Within HSE06 hybrid DFT, Zn<sub>4</sub>Ga<sub>3</sub>Al<sub>5</sub>O<sub>16</sub> [R32, no. 155] is found to have a computed E<sub>g</sub> (direct) of 5.35 eV, a computed band gap including spin-orbit coupling of 5.28 eV, a crystal density of 5.23 g/cm^3 and an E<sub>compound</sub> − E<sub>competing</sub> phases of 5 meV per atom. Within r2SCAN meta-GGA, Au<sub>8</sub>ZnAl<sub>2</sub> [P-1, no. 2] is found to have an absolute value of the nuclear quadrupole coupling constant of aluminum of 3.54 MHz and a highest NQR transition frequency for Al of 0.986 MHz. PbSnTe2 [R3m] (+1.2% uniaxial strain along [1-100]) was studied in r2SCAN meta-GGA, where its computed min. direct gap equals 1.221 eV. Within r2SCAN meta-GGA, PdPt<sub>2</sub>Zn<sub>4</sub> [I4/mmm, no. 139] is found to have an average interband ε₂ between 800 and 2500 nm of 46. Within r2SCAN with HSE06 band edges, the Ti self-interstitial in ordered Zr<sub>0.5</sub>Ti<sub>0.5</sub>O<sub>2</sub> [P2/c, no. 13] (remark: further charges may be stable) is found to have an E(+4/+3) - E<sub>VBM</sub> of 3.21 eV, an E<sub>CBM</sub> - E(+4/+3) of 1.54 eV, an E(+3/+2) - E<sub>VBM</sub> of 3.43 eV, an E<sub>CBM</sub> - E(+3/+2) of 1.32 eV, an E(+2/+1) - E<sub>VBM</sub> of 3.64 eV and an E<sub>CBM</sub> - E(+2/+1) of 1.10 eV. Within r2SCAN meta-GGA, ReSi on Si(110), with segregated Ge is found to have a specific interfacial energy of 1.26 J m⁻². the (1 6 0) aluminium nitride surface [Pmn2<sub>1</sub>, no. 31] was studied in r2SCAN meta-GGA, where its specific surface energy equals 2.44 J m⁻². RbLaSi(CN<sub>2</sub>)<sub>4</sub> [I-4, no. 82] was studied in r2SCAN meta-GGA, where its V<sub>zz</sub>(Rb) equals 1.05 ×10²¹ V/m², its η<sub>Q</sub>(Rb) equals 0.00, its absolute value of the nuclear quadrupole coupling constant of rubidium equals 3.37 MHz, its highest NQR transition frequency for Rb equals 1.69 MHz, its V<sub>zz</sub>(La) equals 4.84 ×10²¹ V/m² and its η<sub>Q</sub>(La) equals 0.00. Within r2SCAN meta-GGA, the (011) surface of NiRu3Al4 [Pmmm] (ending in NiAl over RuAl) is found to have a work function Φ of 4.19 eV. Within r2SCAN meta-GGA, Nb<sub>2</sub>Ni<sub>2</sub>Si<sub>3</sub> [Cmcm, no. 63] is found to have a shear modulus of elasticity of 88 GPa and a Young's modulus of 230 GPa. WAg5 [R32] was studied in EAM (force field), where its VRH shear modulus G equals 36.21 GPa, its polycrystalline Young's modulus (Hill) equals 98.03 GPa, its single-crystal elastic constant C11 equals 164.3 GPa, its single-crystal elastic constant C12 equals 97.53 GPa, its single-crystal elastic constant C13 equals 69.90 GPa and its single-crystal elastic constant C33 equals 202.8 GPa. Within r2SCAN+rVV10, Cs<sub>2</sub>Pt<sub>3</sub>Po<sub>4</sub> [Fmmm, no. 69] is found to have an average electron effective mass of 0.56 m₀.